Computed values

Formula & Symmetry & Theory & Result \\
\hline
Lu2TaNbO8 & I-4 & DFT (r2SCAN) & cell volume V (24 atoms) 284.8 Å³ \\
malayaite (CaSnSiO5) & - & HSEsol & cell volume V (Z = 4) 384.0 Å³; volume per atom 12.00 Å³ \\
Ag8Sn & I4/mmm & GFN1-xTB (tight binding) & cell volume V 330.1 Å³; number of formula units Z 2 \\
AgAlSiSe4 & I-4 & HSE12 & cell volume V 347.8 Å³; number of formula units Z 2; volume per atom 24.84 Å³ \\
Ca2AgO3 & Immm & DFT (r2SCAN) & cell volume V 164.2 Å³; number of atoms in the cell 12 \\
Pb3Rh2Te3 & R-3 & r²SCAN+rVV10 & cell volume V (hexagonal axes) 1310 Å³; number of atoms in the cell 48 \\
Al3P2As & Imm2 & PBEsol+D3 & cell volume V (12 atoms) 254.7 Å³; volume per atom 21.22 Å³ \\
Ag8SnSe6 & Pmn21 & rVV10 & cell volume V (30 atoms) 722.4 Å³; volume per atom 24.08 Å³ \\
MgHg2Te3 & Cc & DFT-PBEsol & cell volume V (24 atoms) 818.2 Å³ \\
marcasite-type OsP2 & Pnnm & DFT-PBE & cell volume V 90.57 Å³; number of formula units Z 2 \\
FeSn8 & P-62m & PET-OMat-S (machine-learned potential) & cell volume V (Z = 1) 229.0 Å³; volume per atom 25.45 Å³ \\
TaP & I41md & DFT (LDA) & cell volume V (Z = 4) 122.2 Å³; volume per atom 15.28 Å³ \\